{"compound": "ZnGa2SiAs4", "space_group": "I-42m, No. 121", "method": "DFT (r2SCAN)", "highest linear electro-optical (Pockels) coefficient [pm/V]": 2.83, "(n³r)_max [pm/V]": 108, "max. EO figure of merit n³r/εr (εr parallel to the field) [pm/V]": 8.17}
{"compound": "SrCaSn2O6", "space_group": "Pmn2_1, No. 31", "method": "DFT (r2SCAN)", "highest linear electro-optical (Pockels) coefficient [pm/V]": 0.55, "(n³r)_max [pm/V]": 4.34, "max. EO figure of merit n³r/εr (εr parallel to the field) [pm/V]": 0.30}
{"compound": "CuAlP2Se6", "space_group": "R3, No. 146", "method": "r2SCAN and r2SCAN+rVV10", "highest linear electro-optical (Pockels) coefficient [pm/V]": 1.83, "(n³r)_max [pm/V]": 46.3, "max. EO figure of merit n³r/εr (εr parallel to the field) [pm/V]": 4.30}
{"compound": "LiBeN2H5F4", "space_group": "Pna2_1, No. 33", "method": "DFT (r2SCAN)", "highest linear electro-optical (Pockels) coefficient [pm/V]": 1.43, "(n³r)_max [pm/V]": 4.11, "max. EO figure of merit n³r/εr (εr parallel to the field) [pm/V]": 0.71}
{"compound": "Zr2RuPdSb2", "space_group": "I-42d, No. 122", "method": "DFT (r2SCAN)", "highest linear electro-optical (Pockels) coefficient [pm/V]": 0.90, "(n³r)_max [pm/V]": 60.2, "max. EO figure of merit n³r/εr (εr parallel to the field) [pm/V]": 2.42}
{"compound": "Rb2Li5B7O14", "space_group": "Ama2, No. 40", "method": "DFT (r2SCAN)", "highest linear electro-optical (Pockels) coefficient [pm/V]": 0.63, "(n³r)_max [pm/V]": 2.44, "max. EO figure of merit n³r/εr (εr parallel to the field) [pm/V]": 0.39}
{"compound": "SrAg2SiS4", "space_group": "I222", "method": "DFT (r2SCAN)", "highest linear electro-optical (Pockels) coefficient [pm/V]": 2.75, "(n³r)_max [pm/V]": 37.0, "max. EO figure of merit n³r/εr (εr parallel to the field) [pm/V]": 2.61}
{"compound": "CsBeF3", "space_group": "Pnma, No. 62", "method": "DFT (r2SCAN)", "highest linear electro-optical (Pockels) coefficient [pm/V]": 0.00, "(n³r)_max [pm/V]": 0.00, "max. EO figure of merit n³r/εr (εr parallel to the field) [pm/V]": 0.00}
{"compound": "NaAl(CO3)(OH)2", "space_group": "Imma, No. 74", "method": "DFT (r2SCAN)", "highest linear electro-optical (Pockels) coefficient [pm/V]": 0.00, "(n³r)_max [pm/V]": 0.00, "max. EO figure of merit n³r/εr (εr parallel to the field) [pm/V]": 0.00}
{"compound": "Ba3SiO5", "space_group": "P-43m, No. 215", "method": "DFT (r2SCAN)", "highest linear electro-optical (Pockels) coefficient [pm/V]": 5.10, "(n³r)_max [pm/V]": 30.8, "max. EO figure of merit n³r/εr (εr parallel to the field) [pm/V]": 2.08, "refraction index": 1.82}